Simulation summary

- Sc₃FeAu₂ (P4/mmm): DFT (r2SCAN) scandium 3d occupation number per atom 1.9, occupied Sc 3d band center relative to the Fermi level -1.98 eV, iron 3d occupation number per atom 6.8, occupied Fe 3d band center relative to the Fermi level -1.91 eV, gold 5d occupation number per atom 9.6, occupied Au 5d band center relative to the Fermi level -5.24 eV
- CsPO₂S (P-1): r2SCAN+rVV10 sulfur 3p occupation number per atom 4.7, S 3p-band center vs. VBM (occupied states) -1.06 eV
- Mn3(AsO4)2 (P21/c): r2SCAN+U oxygen 2p occupation number per atom 5.1, O 2p-band center vs. VBM (occupied states) -3.90 eV
- Sn₃Sb₄ (P-43m): r2SCAN+rVV10 antimony 5p occupation number per atom 3.3, Sb 5p-band center vs. VBM (occupied states) -2.53 eV
- C₂H₇AgN₆O (P2₁/c): r2SCAN+rVV10 silver 4d occupation number per atom 9.8, Ag 4d-band center vs. VBM (occupied states) -2.58 eV, carbon 2p occupation number per atom 2.6, C 2p-band center vs. VBM (occupied states) -6.19 eV, oxygen 2p occupation number per atom 5.0, O 2p-band center vs. VBM (occupied states) -4.39 eV
- LaFeZn₁₁ (C2/m): DFT (r2SCAN) zinc 3d occupation number per atom 10, occupied Zn 3d band center relative to the Fermi level -7.64 eV
- Ni₈ZnSi₂ (C2/m): DFT (r2SCAN) nickel 3d occupation number per atom 8.9, occupied Ni 3d band center relative to the Fermi level -2.02 eV, zinc 3d occupation number per atom 10, occupied Zn 3d band center relative to the Fermi level -7.34 eV, silicon 3p occupation number per atom 3.1, occupied Si 3p band center relative to the Fermi level -5.08 eV
- Mn₆(P₃O₁₀)(P₂O₇)₂ (P2₁/m): r2SCAN+U manganese 3d occupation number per atom 5.1, occupied Mn 3d band center relative to the Fermi level -2.65 eV, phosphorus 3p occupation number per atom 1.1, occupied P 3p band center relative to the Fermi level -6.72 eV, oxygen 2p occupation number per atom 5.0, occupied O 2p band center relative to the Fermi level -4.44 eV
- C₂₁H₂₄O₈S₂ (P1): r2SCAN+rVV10 sulfur 3p occupation number per atom 1.6, S 3p-band center vs. VBM (occupied states) -6.67 eV
- C4H16Cl6N2Sn (Pnnm): r2SCAN+rVV10 nitrogen 2p occupation number per atom 3.5, N 2p-band center vs. VBM (occupied states) -6.86 eV, hydrogen 1s occupation number per atom 0.6, H 1s-band center vs. VBM (occupied states) -5.02 eV, tin 5s occupation number per atom 1.0, Sn 5s-band center vs. VBM (occupied states) -7.74 eV
- C₃₁H₄₁ClCuN₅O (P1): r2SCAN+rVV10 carbon 2p occupation number per atom 2.7, C 2p-band center vs. VBM (occupied states) -6.17 eV, oxygen 2p occupation number per atom 4.7, O 2p-band center vs. VBM (occupied states) -4.49 eV, chlorine 3p occupation number per atom 5.7, Cl 3p-band center vs. VBM (occupied states) -3.14 eV
- Ba₃SnTeS₄ (Cmcm): r2SCAN+rVV10 barium 5p occupation number per atom 6.0, Ba 5p-band center vs. VBM (occupied states) -12.55 eV, tin 5s occupation number per atom 1.1, Sn 5s-band center vs. VBM (occupied states) -9.02 eV, tin 5p occupation number per atom 2.1, tellurium 5s occupation number per atom 1.9
- Tl2Ga2Sb2O7 (P-3m1): DFT (r2SCAN) thallium 6s occupation number per atom 1.8, Tl 6s-band center vs. VBM (occupied states) -2.78 eV, thallium 6p occupation number per atom 0.6, Tl 6p-band center vs. VBM (occupied states) -2.48 eV, gallium 4s occupation number per atom 0.5, Ga 4s-band center vs. VBM (occupied states) -5.71 eV
- La₄AsPSe₂ (P2/m): r2SCAN+rVV10 lanthanum 5d occupation number per atom 2.0, lanthanum 4f occupation number per atom 0.2, occupied La 4f band center relative to the Fermi level -2.37 eV, arsenic 4s occupation number per atom 1.4, occupied As 4s band center relative to the Fermi level -10.56 eV, arsenic 4p occupation number per atom 3.7
- Hf₂Ni₂Sn (P4₂/mnm): DFT (r2SCAN) hafnium 5d occupation number per atom 3.2, occupied Hf 5d band center relative to the Fermi level -2.65 eV, nickel 3d occupation number per atom 8.8, occupied Ni 3d band center relative to the Fermi level -2.31 eV, tin 5s occupation number per atom 1.3, occupied Sn 5s band center relative to the Fermi level -8.48 eV
- BaY₄Zn₅ (P4/mmm): DFT (r2SCAN) barium 5p occupation number per atom 6.0, occupied Ba 5p band center relative to the Fermi level -14.12 eV, yttrium 4d occupation number per atom 2.5, occupied Y 4d band center relative to the Fermi level -1.70 eV, zinc 3d occupation number per atom 9.9, occupied Zn 3d band center relative to the Fermi level -7.19 eV
- CaLu₂ (Fd-3m): DFT (r2SCAN) lutetium 5d occupation number per atom 2.2, occupied Lu 5d band center relative to the Fermi level -0.95 eV, lutetium 4f occupation number per atom 14, occupied Lu 4f band center relative to the Fermi level -5.37 eV
- LaAgIn (P-6m2): DFT (r2SCAN) indium 5s occupation number per atom 1.2, occupied In 5s band center relative to the Fermi level -5.56 eV, indium 5p occupation number per atom 2.4, occupied In 5p band center relative to the Fermi level -1.65 eV
- CsK4ReO6 (C2/m): DFT (r2SCAN) oxygen 2p occupation number per atom 5.0, O 2p-band center vs. VBM (occupied states) -1.60 eV
- La₆PtIn₃ (Pnnm): DFT (r2SCAN) lanthanum 5d occupation number per atom 2.1, occupied La 5d band center relative to the Fermi level -1.59 eV, lanthanum 4f occupation number per atom 0.2, occupied La 4f band center relative to the Fermi level -1.23 eV, platinum 5d occupation number per atom 8.8, occupied Pt 5d band center relative to the Fermi level -3.67 eV
- CuGaCOCl4 (P-1): r2SCAN+rVV10 carbon 2p occupation number per atom 2.1, C 2p-band center vs. VBM (occupied states) -5.88 eV, oxygen 2p occupation number per atom 4.3, O 2p-band center vs. VBM (occupied states) -6.29 eV, chlorine 3p occupation number per atom 5.4, Cl 3p-band center vs. VBM (occupied states) -2.78 eV
- CsZn₂AsH₂ (Cmcm): DFT (r2SCAN) cesium 5p occupation number per atom 6.0, Cs 5p-band center vs. VBM (occupied states) -8.79 eV, zinc 3d occupation number per atom 10, Zn 3d-band center vs. VBM (occupied states) -6.97 eV, arsenic 4s occupation number per atom 1.8, As 4s-band center vs. VBM (occupied states) -9.57 eV
- NiPdCuSb (F-43m): DFT (r2SCAN) nickel 3d occupation number per atom 9.0, occupied Ni 3d band center relative to the Fermi level -1.68 eV, palladium 4d occupation number per atom 9.4, occupied Pd 4d band center relative to the Fermi level -3.84 eV, copper 3d occupation number per atom 9.8, occupied Cu 3d band center relative to the Fermi level -2.84 eV
- CaCuAuGa2 (I-4m2): DFT (r2SCAN) gallium 4p occupation number per atom 2.7, occupied Ga 4p band center relative to the Fermi level -2.86 eV
- YPd2Zn2 (P21/m): DFT (r2SCAN) yttrium 4d occupation number per atom 2.2, occupied Y 4d band center relative to the Fermi level -2.69 eV, palladium 4d occupation number per atom 9.5, occupied Pd 4d band center relative to the Fermi level -3.31 eV, zinc 3d occupation number per atom 10, occupied Zn 3d band center relative to the Fermi level -7.38 eV
- La₈CoNiRh₂ (Cmmm): DFT (r2SCAN) nickel 3d occupation number per atom 8.8, occupied Ni 3d band center relative to the Fermi level -2.37 eV, rhodium 4d occupation number per atom 8.3, occupied Rh 4d band center relative to the Fermi level -2.98 eV
- ZrSiTe (P4/nmm): r2SCAN+rVV10 zirconium 4d occupation number per atom 3.1, occupied Zr 4d band center relative to the Fermi level -2.65 eV, silicon 3p occupation number per atom 2.8, tellurium 5s occupation number per atom 1.7, occupied Te 5s band center relative to the Fermi level -11.49 eV, tellurium 5p occupation number per atom 4.3
- BiMnSnO₆ (Pc): r2SCAN+U bismuth 6s occupation number per atom 1.0, occupied Bi 6s band center relative to the Fermi level -10.22 eV, bismuth 6p occupation number per atom 1.1, occupied Bi 6p band center relative to the Fermi level -5.35 eV, manganese 3d occupation number per atom 4.8, occupied Mn 3d band center relative to the Fermi level -4.08 eV
- ScZrFeSi2 (C2/m): DFT (r2SCAN) scandium 3d occupation number per atom 1.9, occupied Sc 3d band center relative to the Fermi level -1.71 eV, zirconium 4d occupation number per atom 3.2, occupied Zr 4d band center relative to the Fermi level -2.41 eV, iron 3d occupation number per atom 6.9, occupied Fe 3d band center relative to the Fermi level -2.26 eV
- CaMoON2 (P1): DFT (r2SCAN) molybdenum 4d occupation number per atom 3.7, Mo 4d-band center vs. VBM (occupied states) -4.28 eV, oxygen 2p occupation number per atom 5.1, O 2p-band center vs. VBM (occupied states) -3.21 eV, nitrogen 2p occupation number per atom 4.1, N 2p-band center vs. VBM (occupied states) -2.79 eV
- Y2VB6 (P6/mmm): DFT (r2SCAN) yttrium 4d occupation number per atom 2.1, occupied Y 4d band center relative to the Fermi level -3.60 eV, vanadium 3d occupation number per atom 3.7, occupied V 3d band center relative to the Fermi level -1.90 eV, boron 2p occupation number per atom 2.5, occupied B 2p band center relative to the Fermi level -3.90 eV
- Ta₂Nb₃Mo₃ (Immm): DFT (r2SCAN) tantalum 5d occupation number per atom 4.0, occupied Ta 5d band center relative to the Fermi level -1.88 eV, niobium 4d occupation number per atom 4.2, occupied Nb 4d band center relative to the Fermi level -2.02 eV, molybdenum 4d occupation number per atom 5.3, occupied Mo 4d band center relative to the Fermi level -1.94 eV